First-principles data

[r2SCAN+rVV10] RbCeTeSe (space group R3m): bulk elastic modulus = 33 GPa
[r²SCAN] ordered TiGe1.5Si0.5 (space group Pmma): bulk elastic modulus = 120 GPa
[r2SCAN+rVV10] TeSe2 (space group C2/m): bulk elastic modulus = 22 GPa
[r²SCAN] W2Fe3Si (space group P63/mmc): bulk elastic modulus = 238 GPa
[r2SCAN+rVV10] Nb2PdS6 (space group C2/m): bulk elastic modulus = 47 GPa
[r2SCAN+rVV10] GeAs2Te4 (space group R-3m), spin-restricted: bulk elastic modulus = 37 GPa
[r²SCAN] Ca2Ag4InSn3 (space group P-4m2): bulk elastic modulus = 58 GPa
[PBEsol] NiCu3Al4 (space group P4/mmm): bulk elastic modulus = 142 GPa
[r²SCAN] CaCo2P2 (space group P-3m1): bulk elastic modulus = 116 GPa
[r²SCAN] Hf4CuIn (space group P4/mmm): bulk elastic modulus = 113 GPa
[r2SCAN+U] BaCrP2O7 (space group P-1): bulk elastic modulus = 60 GPa
[r²SCAN] CoInGa2 (space group Cmcm): bulk elastic modulus = 102 GPa